Simulation summary

At the PBEsol, with HSE06's band energies level, molybdenum diselenide (MoSe₂) [P6₃/mmc] (carriers: holes) shows an acoustic-phonon contribution to the hole resistivity, to the nearest 5% of 55 % and a hole DOS effective mass from the HSE06 band structure of 0.80 m₀.